Simulation summary

* a-SiO2/largely crystalline HfO2 with a layer of (Ce,Ti)Ox, Ce:Ti = 50:50: r2SCAN with HSE06's opening (remark: a learned potential made the glass) computed slab gap 2.672 eV